{"formula": "Gd4Hf3O12", "sg": "P-1", "xc": "DFT-r2SCAN", "energy above hull [meV/atom]": 0.0, "cohesive energy [eV/atom]": 7.44, "density [g/cm³]": 8.74, "formation energy with spin-orbit coupling [eV/atom]": -3.795}
{"formula": "C5H8F4N2O", "sg": "C2/c", "xc": "r2SCAN+rVV10", "energy above hull [meV/atom]": 716, "cohesive energy [eV/atom]": 3.91, "density [g/cm³]": 1.85}
{"formula": "PuBr3F", "sg": "P1", "xc": "r2SCAN+rVV10", "energy above hull [meV/atom]": 118, "cohesive energy [eV/atom]": 3.87, "density [g/cm³]": 5.42, "formation energy with spin-orbit coupling [eV/atom]": -2.080}
{"formula": "C16H10F2O3", "sg": "P-1", "xc": "r2SCAN+rVV10", "energy above hull [meV/atom]": 305, "cohesive energy [eV/atom]": 5.32, "density [g/cm³]": 1.67}